{"formula": "RbLiIn2I8", "sg": "P-3", "xc": "r²SCAN+rVV10", "E_hull [meV per atom]": 8, "cohesive energy [eV/atom]": 2.55, "ρ [g/cm^3]": 4.52, "SOC-corrected formation energy [eV/atom]": -0.922}
{"formula": "CdGa2", "sg": "I4/mmm", "xc": "r2SCAN meta-GGA", "calculated band-gap energy [eV]": 0.0}
{"formula": "LaPt4Sn12", "sg": "#204", "xc": "r2SCAN meta-GGA", "Sn 5s electron count per atom (filled states)": 1.5, "normalized first moment of the occupied Sn 5s projected density of states about EF [eV]": -7.11, "Sn 5p electron count per atom (filled states)": 2.5, "normalized first moment of the occupied Sn 5p projected density of states about EF [eV]": -2.92}
{"formula": "LaPt3Ga2", "sg": "P6/mmm", "xc": "r2SCAN meta-GGA", "nearest-neighbour bond length d(Pt–Ga) [Å]": 2.58, "nearest-neighbour bond length d(La–Ga) [Å]": 3.25}
{"formula": "Cs3CrS3", "sg": "#64", "xc": "r²SCAN+rVV10", "Cr local moment [μ_B]": 2.60}
{"formula": "amorphous Ga0.13Ge0.25Se0.62", "xc": "r²SCAN+rVV10", "remark": "a learned potential made the glass; this method failed its lab check; its conductivities tend to be low", "thermal conductivity (Allen-Feldman, 600 K) [W/(m·K)]": 0.186}
{"formula": "amorphous Ge30As11Se52S7", "xc": "r²SCAN with HSE06's shift", "remark": "a learned potential made the glass", "index of refraction at 1550 nm": 2.638}
{"formula": "Ga2SeS2", "sg": "Cc", "xc": "HSE06 hybrid DFT", "electronic dielectric constant": 5.55, "refractive index": 2.36, "birefringence δ": 0.086, "below-bandgap Fresnel reflectance": 0.163, "electronic polarizability volume [Å³ per formula unit]": 16.8}